First-principles data

K<sub>2</sub>ZnBr<sub>4</sub> (#4) by r²SCAN+rVV10 -> energy above the convex hull 0.0 meV/atom, crystal binding energy relative to isolated atoms 2.95 eV atom⁻¹, theoretical density 3.43 g cm⁻³
SrGe<sub>2</sub>O<sub>5</sub> (#15) by r2SCAN -> energy above the convex hull 11 meV/atom, crystal binding energy relative to isolated atoms 5.22 eV atom⁻¹, theoretical density 5.40 g cm⁻³
PaPuVO6 (P-31c) by r2SCAN -> energy above the convex hull 148 meV/atom, crystal binding energy relative to isolated atoms 6.80 eV atom⁻¹, theoretical density 8.39 g cm⁻³, formation energy per atom including spin-orbit coupling -3.341 eV atom⁻¹
NaYCd<sub>2</sub>O<sub>4</sub> (#139) by r2SCAN -> energy above the convex hull 18 meV/atom, crystal binding energy relative to isolated atoms 4.47 eV atom⁻¹, theoretical density 6.37 g cm⁻³